DFT results

strontium calcium oxide (Sr5CaO6) (C2/m, No. 12) (at 600 kelvin) was studied in r²SCAN, where its κph ∥ a equals 3.3 W/m·K, its b-axis lattice thermal conductivity equals 3.3 W/m·K and its lattice thermal conductivity κl in the c direction equals 3.2 W/m·K.
In2TeSe (P-6m2) (at 600 K) was studied in r2SCAN+rVV10, where its κph ∥ a equals 3.3 W/m·K, its b-axis lattice thermal conductivity equals 3.3 W/m·K and its lattice thermal conductivity κl in the c direction equals 0.35 W/m·K.